{"formula": "RuRh₅Al₆", "sg": "Immm", "case": "(001)-oriented surface, 6.3 Å thin film", "xc": "GGA-PBEsol", "E_vac − E_F [eV]": 4.81}
{"formula": "Sc₃Pt₂Au", "sg": "P4/mmm", "case": "(001)-oriented surface, terminated by Sc over Pt, Sc and Pt", "xc": "r²SCAN", "E_vac − E_F [eV]": 3.77}
{"formula": "CaMgZn₂Al", "sg": "I-4m2", "case": "(100)-oriented surface, 6.3 Å thin film", "xc": "r²SCAN", "E_vac − E_F [eV]": 3.43}
{"formula": "Er₂Ni₂In", "sg": "Cmmm", "case": "(001)-oriented surface, terminated by Ni₂In over 2 Er", "xc": "r²SCAN", "E_vac − E_F [eV]": 4.38}
{"formula": "Ni3Pd7", "sg": "C2/m", "case": "(11-2) surface, ending in Ni3Pd7 over Ni3Pd7", "xc": "r²SCAN", "E_vac − E_F [eV]": 4.84}
{"formula": "Bi₃TiO₇", "sg": "C222₁", "case": "(111)-oriented surface, terminated by O over O and Bi₂O", "xc": "r²SCAN", "E_vac − E_F [eV]": 6.00}
{"formula": "ZrCu₂Zn", "sg": "Fm-3m", "case": "(110)-oriented surface, 8.7 Å thin film", "xc": "MS1", "E_vac − E_F [eV]": 3.83}
{"formula": "TiZnGa", "sg": "P-6m2", "case": "(11-20) surface, 4.2 Å film", "xc": "GGA-PBEsol", "E_vac − E_F [eV]": 4.68}
{"formula": "Y2BC2", "sg": "I4/mmm", "case": "(103) surface", "xc": "GGA-PBEsol", "E_vac − E_F [eV]": 3.45}
{"formula": "ScNiAlN", "sg": "P4/nmm", "case": "(100)-oriented surface, 9.9 Å thin film", "xc": "r²SCAN", "E_vac − E_F [eV]": 3.62}
{"formula": "Mn2Au", "sg": "I4/mmm", "case": "(001) surface, ending in Mn over Au", "xc": "r²SCAN", "E_vac − E_F [eV]": 3.15}
{"formula": "CoPd₃Si₈", "sg": "Pm-3m", "case": "(111)-oriented surface, ISPIN = 1", "xc": "r²SCAN", "E_vac − E_F [eV]": 4.86}